Calculations on Ba2HfZrF12 (C222, #21) with r2SCAN yield a unit-cell volume of 473.9 Å³ and a number of formula units Z of 2.

With PBEsol, we obtain for Pt2GaBi (Pmmn, #59) a unit cell volume of 155.7 Å³ and a number of atoms in the cell of 8.

Calculations on MgCrSi2O6 (C2/c, #15) with r2SCAN+U yield a unit cell volume of 425.6 Å³ and a number of formula units Z of 4.

Calculations on MgCr3N4 (P21/m) with r2SCAN yield a cell volume of 143.7 Å³ and a number of formula units Z of 2.

Calculations on Hf2TiN2 (R-3m, #166) with HSE12 yield a unit-cell volume (hexagonal axes) of 192.9 Å³ and a number of formula units Z of 3.

Calculations on Zr12TaIn3 (P4/mmm, #123) with r2SCAN yield a cell volume V (Z = 1) of 356.8 Å³.

With PBE, we obtain for Hf5NbC2N4 (P-3m1, #164) a unit cell volume (12 atoms) of 142.9 Å³.

Calculations on Sc5Ir4Pt (P4/mmm, #123) with r2SCAN yield a cell volume of 168.0 Å³ and a number of formula units Z of 1.

Calculations on InScGaAlO6 (R3, #146) with PBEsol yield a conventional cell volume (hexagonal axes) of 319.5 Å³ and a number of atoms in the cell of 30.

Calculations on Ti4NbCo5 (P4/mmm, #123) with MACE-MPA-0 (machine-learned potential) yield a conventional cell volume of 134.5 Å³ and a number of atoms in the cell of 10.

With r2SCAN+U, we obtain for CrVO4 (C2/m) a conventional cell volume of 271.7 Å³ and a number of atoms in the cell of 24.

With r2SCAN, we obtain for In3GaPAs3 (P3m1, #156) a unit-cell volume of 210.9 Å³ and a number of atoms in the cell of 8.

Calculations on ScNiAl2 (Cmcm, #63) with r2SCAN yield a unit cell volume of 252.3 Å³ and a number of atoms in the cell of 16.

Calculations on ScY (R-3m, #166) with PBE yield a conventional cell volume (hexagonal axes) of 169.8 Å³ and a number of formula units Z of 3.

With r2SCAN+U, we obtain for GeV2O4(OH)2 (Pnma, #62) a unit-cell volume of 428.1 Å³ and a number of formula units Z of 4.

With PBE, we obtain for R8 Ge a unit cell volume (hexagonal axes, 24 atoms) of 518.9 Å³ and a volume per atom of 21.62 Å³.